Computed values

CrMnP<sub>2</sub> [P6<sub>3</sub>/mmc, #194]
functional: r²SCAN-L
remark: doubtful
cell volume (Z = 2): 101.0 Å³
volume per atom: 12.63 Å³

Ti<sub>6</sub>O<sub>2</sub>N [P-31m, #162]
functional: r2SCAN
cell volume (Z = 1): 109.0 Å³

Ba2CuO2Cl2 [I4/mmm]
functional: LDA
cell volume (Z = 2): 261.2 Å³

AlGaCu<sub>2</sub>Se<sub>3</sub>S [P1, #1]
functional: PBEsol
cell volume: 164.1 Å³
number of formula units Z: 1

FeLiSeS [I2<sub>1</sub>2<sub>1</sub>2<sub>1</sub>, #24]
functional: r2SCAN
remark: not the ground state; doubtful
cell volume (16 atoms): 309.2 Å³

RuNaCs<sub>2</sub>F<sub>6</sub> [Fm-3m, #225]
functional: r2SCAN
cell volume: 670.4 Å³
number of atoms in the cell: 40
volume per atom: 16.76 Å³

Ag<sub>2</sub>CaSrP<sub>2</sub> [P-3m1, #164]
functional: HSEsol
cell volume: 128.7 Å³
number of atoms in the cell: 6
volume per atom: 21.45 Å³

Ta<sub>2</sub>Se<sub>5</sub> [P2<sub>1</sub>/m, #11]
functional: r²SCAN+rVV10
cell volume: 1250 Å³
number of atoms in the cell: 56
volume per atom: 22.32 Å³